Simulation summary

r2SCAN meta-GGA run on Na(C2H5O2N)(NO3) in Cc finished: highest phonon frequency = 3428 cm-1, highest longitudinal phonon frequency at gamma = 3428 cm-1, mean phonon frequency = 975 cm-1, Debye temperature of the mean phonon frequency = 1869 K, widest phonon gap = 1273 cm-1, zero point energy = 181.2 meV/atom
r2SCAN meta-GGA run on UCo2P2 in P4/nmm finished: highest phonon frequency = 400 cm-1, mean phonon frequency = 234 cm-1, Debye temperature of the mean phonon frequency = 450 K, widest phonon gap = 13 cm-1, zero point energy = 43.6 meV/atom, isochoric specific heat at 298 K = 0.264 J/(g K)
r2SCAN meta-GGA run on SrGeIrO6 in P-31c finished: highest phonon frequency = 732 cm-1, mean phonon frequency = 376 cm-1, Debye temperature of the mean phonon frequency = 721 K, widest phonon gap = 71 cm-1, zero point energy = 69.9 meV/atom, isochoric specific heat at 298 K = 0.372 J/(g K)
r2SCAN meta-GGA run on RhAsS in Pca21 finished: highest phonon frequency = 391 cm-1, mean phonon frequency = 250 cm-1, Debye temperature of the mean phonon frequency = 479 K, widest phonon gap = 23 cm-1, zero point energy = 46.4 meV/atom, isochoric specific heat at 298 K = 0.313 J/(g K)
r2SCAN meta-GGA run on Zr2O(AsO4)2 in Cmce finished: highest phonon frequency = 1050 cm-1, highest longitudinal phonon frequency at gamma = 1050 cm-1, mean phonon frequency = 401 cm-1, Debye temperature of the mean phonon frequency = 769 K, widest phonon gap = 121 cm-1, zero point energy = 74.5 meV/atom
r2SCAN+rVV10 run on Cr4GeTe8 in F-43m finished: highest phonon frequency = 248 cm-1, mean phonon frequency = 137 cm-1, Debye temperature of the mean phonon frequency = 263 K, widest phonon gap = 38 cm-1, zero point energy = 25.5 meV/atom, isochoric specific heat at 298 K = 0.238 J/(g K)
r2SCAN meta-GGA run on ordered K1.5Na0.5PO3F in P-3m1 finished: highest phonon frequency = 1223 cm-1, highest longitudinal phonon frequency at gamma = 1223 cm-1
r2SCAN meta-GGA run on YTaO4 in P21/c finished: highest phonon frequency = 870 cm-1, mean phonon frequency = 357 cm-1, Debye temperature of the mean phonon frequency = 685 K, widest phonon gap = 0 cm-1, zero point energy = 66.4 meV/atom, isochoric specific heat at 298 K = 0.343 J/(g K)